Calculated properties

## Ta₄Nb₄C₅P₃ in Cm
PET-OMat-S (machine-learned potential) results
volume of the unit cell: 432.2 Å³
number of atoms in the cell: 32

## Hf₂TaGe₆ in C222
HSE06 hybrid DFT results
cell volume V (Z = 2): 305.3 Å³

## La₆Bi₂Te₃S in C2/m
r2SCAN+rVV10 results
volume of the conventional unit cell: 797.3 Å³
number of atoms in the cell: 24

## Ti₆GaSi in P6̄m2
r2SCAN meta-GGA results
unit cell volume: 126.3 Å³
number of atoms in the cell: 8

## ZrSi₄GeN₈ in I4̄
GFN1-xTB (tight binding) results
conventional cell volume (Z = 2): 314.0 Å³

## Ce₃HfO₈ in P4/mmm
PET-OMat-S (machine-learned potential) results
unit-cell volume (Z = 1): 154.4 Å³

## Ca₂Au₇Al₃ in P2/m
r2SCAN meta-GGA results
unit cell volume (12 atoms): 234.5 Å³

## Hf2NbSnS8 in P2/m
rVV10 results
cell volume (Z = 1): 268.5 Å³

## Cr₅O₁₂ in R3̄c
r2SCAN+U results
volume of the unit cell (hexagonal axes, 102 atoms): 1534 Å³

## Ta₂Nb₅Cr in Pbam
r2SCAN meta-GGA results
unit cell volume (Z = 2): 281.1 Å³

## BeHgGe₂As₄ in I4̄
MACE-MPA-0 (machine-learned potential) results
unit cell volume: 372.7 Å³
number of atoms in the cell: 16
volume per atom: 23.29 Å³

## Zr₃Ti₂NbSn₂Pb in Amm2
HSE06 hybrid DFT results
cell volume V: 378.0 Å³
number of atoms in the cell: 18

## Al2Ga2Se4TeS in P1
HSE06 hybrid DFT results
cell volume V: 566.9 Å³
number of formula units Z: 2

## Ba₂FeTaO₆ in Fm3̄m
HSE06 hybrid DFT results
remark: not the ground state
volume of the unit cell: 530.9 Å³
number of atoms in the cell: 40

## La3LuSc2O9 in P3m1
HSE06 hybrid DFT results
volume of the conventional unit cell (Z = 1): 210.1 Å³

## SrCaCu₂O₄ in I4/mmm
vdW-DF-cx results
unit cell volume (16 atoms): 197.6 Å³
volume per atom: 12.35 Å³